* Ba$_3$Pt$_4$Sb$_4$ [#71]: r2SCAN+rVV10 shear modulus μ 29.0 GPa, elastic modulus (E) 77.4 GPa, negative ratio of transverse to axial strain 0.34, crystal density 9.40 g/cm³, inverse volume compressibility 77.2 GPa, Ranganathan–Ostoja-Starzewski anisotropy index 0.73
* Sc$_5$O$_2$ [#15]: r2SCAN shear modulus μ 64.5 GPa, elastic modulus (E) 160 GPa, negative ratio of transverse to axial strain 0.24, crystal density 3.64 g/cm³, inverse volume compressibility 102 GPa, Ranganathan–Ostoja-Starzewski anisotropy index 0.09
* defect chalcopyrite CdAl2Te4 [I-4]: r2SCAN+rVV10 shear modulus μ 18.1 GPa, elastic modulus (E) 46.0 GPa, negative ratio of transverse to axial strain 0.27, crystal density 4.97 g/cm³, inverse volume compressibility 33.0 GPa, Ranganathan–Ostoja-Starzewski anisotropy index 1.0; vs observed: density = 5.1 g/cm³ (defect chalcopyrite, structure assignment uncertain)
* NiVF$_6$ [#148]: r2SCAN+U shear modulus μ 35 GPa, elastic modulus (E) 77 GPa
* ScTaC2 [I41/amd]: r2SCAN shear modulus μ 193 GPa, elastic modulus (E) 460 GPa
* Cu3Se2 [R32]: r2SCAN shear modulus μ 19.9 GPa, elastic modulus (E) 54.8 GPa, negative ratio of transverse to axial strain 0.38, crystal density 6.88 g/cm³, inverse volume compressibility 73.1 GPa; vs observed: Cu3Se2 (umangite, P-421m): density = 6.604 g/cm³ (X-ray density)
* Ti2MnIr [P4/mmm]: r2SCAN shear modulus μ 116 GPa, elastic modulus (E) 298 GPa
* YCo2RhSi2 [Imma]: r2SCAN shear modulus μ 113 GPa, elastic modulus (E) 282 GPa, negative ratio of transverse to axial strain 0.25, crystal density 7.19 g/cm³, inverse volume compressibility 186 GPa, Ranganathan–Ostoja-Starzewski anisotropy index 0.07